First-principles data

LaPd4Zn8 (space group I4/mmm)
functional: DFT (r2SCAN)
principal EFG component Vzz at the La site: 9.08 ×10²¹ V/m²
La quadrupolar asymmetry parameter ηQ: 0.00
abs(CQ) for La: 45.2 MHz
highest NQR transition frequency for La: 9.69 MHz
principal EFG component Vzz at the Pd site: -7.26 ×10²¹ V/m²
Pd quadrupolar asymmetry parameter ηQ: 0.13